Simulation summary

r2SCAN + spin-orbit coupling gives MnAuBr6 (C2/m) an anisotropy constant K of 0.10 MJ/m³ and a magnetocrystalline anisotropy (MCA) of 0.16 meV per magnetic atom.

r2SCAN+rVV10 predicts that cubic TiIr₃(110) grown on L21 Co₂FeAl(110) has a work per unit area to separate the interface into two free surfaces of 4.98 J/m², a shortest interfacial contact distance of 2.47 angstrom and a contact potential difference Φ(TiIr₃) − Φ(Co₂FeAl) of -0.108 eV.

r2SCAN+rVV10 predicts that R-3m LaCuO2(01-12) on I41/a CaZnF4(101) has a work per unit area to separate the interface into two free surfaces of 1.11 J/m², a shortest interfacial contact distance of 1.89 angstrom and an interface dipole of -0.629 eV.

r2SCAN+rVV10 predicts that a WSeTe/W₀.₅Mo₀.₅Te₂ van der Waals heterostructure has a binding energy between the layers of 17.39 meV Å⁻², a d_int of 3.916 angstrom and an interface dipole of -0.05 eV.

r2SCAN+U shifted to the HSE06 gap predicts that Ac₂ZnMnO₆ (#12) has a static refractive index n(0) of 2.28, an ε_∞ of 5.21, an optical constant n at 589 nm of 2.38, a birefringence Δn at long wavelengths of 0.014, a double refraction for 589 nm light of 0.016 and an Abbe number of 17.

r2SCAN with HSE06 band edges predicts that O on N's site in Mg2InSbN4 (Pmn21) (site 2a at 0 0.68 0.63, in equilibrium with the phases into which the crystal would decompose) has a formation energy at the VBM for charge state 0 of 1.73 eV and a formation energy at the VBM for charge state -1 of 4.67 eV.

phonons at Γ and the response to a field (r2SCAN) gives K2HgSnSe4 (I-42m) an ε_static as supplied to AMSET of 10.8 and a polar phonon effective energy ħω_eff of 17 meV.

r²SCAN predicts that Pd2ZnSi (Cmcm) has a reflectivity (450 nm) of 51 %, a reflectivity (550 nm) of 57 %, a reflectivity (633 nm) of 57 % and a reflectivity (650 nm) of 57 %.